Computed values

Within DFT-PBE, Cd2PCl in P3m1 is found to have a unit cell volume (4 atoms) of 116.7 Å³. Within DFT-PBEsol, ZrTi2NbN4 in P2/m is found to have a unit cell volume of 81.80 Å³ and a number of formula units Z of 1. Within EAM (force field), Ni3Ag in C2/m is found to have a unit cell volume of 102.7 Å³, a number of atoms in the cell of 8 and a volume per atom of 12.83 Å³. Within DFT-PBEsol, LiTi2IO6 in R3 is found to have a unit cell volume (hexagonal axes) of 333.2 Å³ and a number of formula units Z of 3.